First-principles data

trigonal WTa$_2$SiC$_4$ (P3m1) ((0001)-plane biaxial strain: -1.6%) was studied in HSEsol, where its DOS within ~0.2 eV of E$_F$ equals 0.343 states/eV per atom, its strain energy equals 7.243 meV atom⁻¹ and its mean in-plane stress (negative in compression) equals -6.135 GPa.

Within HSE12s, hexagonal CoWGe(10$\bar{1}$0) (P$\bar{6}$2m) (film 15.6 angstroms in thickness) (remark: doubtful: the cells may be in different spin or electronic states, so their differences needn't come from the stated change) is found to have a DOS within ~0.2 eV of E$_F$ of 0.403 states/eV per atom, a DOS spin polarization near E$_F$ of 9.23 % and a highest spin moment of any atom of 2.179 μB.

The (010) surface of Co4Pt3Ni (Immm) (5.6 Å film) was studied in GGA-PBEsol, where its DOS within ~0.2 eV of E$_F$ equals 1.442 states/eV per atom, its DOS spin polarization near E$_F$ equals -66.01 % and its highest spin moment of any atom equals 1.988 μB.

Hf3Ta3Si4 (Amm2) (+2% uniaxial strain along [100], other dimensions held) was studied in r²SCAN, where its DOS within ~0.2 eV of E$_F$ equals 0.288 states/eV per atom, its strain energy equals 5.415 meV atom⁻¹ and its uniaxial stress σ (positive in tension) equals 5.263 GPa.

trigonal ZnSiSe (P3m1) (fixed ZnGeSe cell) was studied in OFR2, where its DOS within ~0.2 eV of E$_F$ equals 0.325 states/eV per atom and its Fermi velocity averaged over the Fermi surface equals 7.991 10⁵ m/s.

Within PBEsol+SOC, trigonal VMoS$_2$Se$_2$ (P3m1) (pressurized to 4 GPa) is found to have a DOS within ~0.2 eV of E$_F$ of 0.360 states/eV per atom, a highest spin moment of any atom of 0.625 μB and a highest atom-resolved orbital moment m$_L$ in absolute value of 0.002 μB.

Within GGA-PBEsol, Sc4O (Cmce) (+3.6% shear strain between [001] and [010]) is found to have a DOS within ~0.2 eV of E$_F$ of 1.572 states/eV per atom, a strain energy of 2.983 meV atom⁻¹ and a τ$_{shear}$ of 1.457 GPa.

Sc2ZrPt3 (Immm) was studied in HSE, where its DOS within ~0.2 eV of E$_F$ equals 0.381 states/eV per atom.